| Formula | Space group | Theory | Remark | Result |
|---|---|---|---|---|
| orthorhombic ordered Ga0.5Al0.5As | Pmn21 | SevenNet-l3i5 (machine-learned potential) | - | conventional cell volume (8 atoms) 190.2 Å³ |
| monoclinic SrCaI4 | P2/m | r2SCAN+rVV10 | - | conventional cell volume 256.2 Å³; number of formula units Z 1 |
| orthorhombic Zr2Ti2Fe2As3 | Amm2 | SevenNet-l3i5 (machine-learned potential) | - | conventional cell volume (Z = 2) 283.5 Å³ |
| hexagonal CsNaSe | P63/mmc | DFT (PBE) | - | conventional cell volume (Z = 2) 220.4 Å³ |
| trigonal SnO2 | P3221 | DFT-LDA | - | conventional cell volume (9 atoms) 138.8 Å³ |
| rhombohedral K3Li3PAs | R3m | DFT (PBEsol) | - | conventional cell volume (hexagonal axes) 644.2 Å³; number of formula units Z 3 |
| monoclinic Zr3S4Se2 | Cm | rVV10 | - | conventional cell volume 433.9 Å³; number of formula units Z 2 |
| rhombohedral Mg2Co3Ga | R-3m | r2SCAN+rVV10 | - | conventional cell volume (hexagonal axes) 248.3 Å³; number of atoms in the cell 18; volume per atom 13.79 Å³ |
| CdTe | - | PBEsol+D3 | - | conventional cell volume 267.0 Å³; number of formula units Z 4; volume per atom 33.37 Å³ |
| Sc5Zn4Al | P4/mmm | DFT-LDA | - | conventional cell volume 175.1 Å³; number of atoms in the cell 10 |
| hexagonal Pt2Te | P63/mmc | HSE06 hybrid DFT | - | conventional cell volume (Z = 2) 115.6 Å³ |
| orthorhombic GaAlBP3 | C2221 | DFT (PBE) | - | conventional cell volume (24 atoms) 415.5 Å³; volume per atom 17.31 Å³ |
| tetragonal Ru3Co2Ni3 | P-4m2 | PET-OMat-S (machine-learned potential) | - | conventional cell volume 95.79 Å³; number of formula units Z 1 |
| orthorhombic CI3F | Pnma | PET-MAD-S 1.6+D3(BJ) (machine-learned potential) | - | conventional cell volume 610.3 Å³; number of atoms in the cell 20; volume per atom 30.51 Å³ |
| trigonal ZnGa2GeO6 | P-3m1 | rVV10 | - | conventional cell volume 116.1 Å³; number of atoms in the cell 10 |
| Ni8SnGeSi6 | Amm2 | GFN1-xTB (tight binding) | doubtful: it relaxed to a cell whose proportions differ from the given one's by over 8% | conventional cell volume 421.9 Å³; number of formula units Z 2; volume per atom 13.19 Å³ |
| orthorhombic KTlSeS | Ima2 | optB88-vdW | - | conventional cell volume 444.9 Å³; number of atoms in the cell 16; volume per atom 27.81 Å³ |
| tetragonal BaPtSi3 | I4mm | DFT (PBEsol) | - | conventional cell volume (10 atoms) 191.7 Å³ |
| orthorhombic TaVGa | Imma | N12 | - | conventional cell volume 178.5 Å³; number of formula units Z 4 |
| CsIS2O | Cm | DFT (PBEsol) | - | conventional cell volume 278.0 Å³; number of atoms in the cell 10 |
| monoclinic Ga2Al2GeO8 | C2/m | MACE-MPA-0+D3(BJ) (machine-learned potential) | - | conventional cell volume 277.7 Å³; number of formula units Z 2; volume per atom 10.68 Å³ |
| trigonal ordered Ga0.5Al0.5N | P3m1 | revPBE+D3(BJ) | - | conventional cell volume (4 atoms) 43.41 Å³ |
| Sc3Hf4 | P63/m | r2SCAN meta-GGA | - | conventional cell volume 324.0 Å³; number of formula units Z 2; volume per atom 23.14 Å³ |
| Ag | - | optB88-vdW | - | conventional cell volume (4 atoms) 71.25 Å³; volume per atom 17.81 Å³ |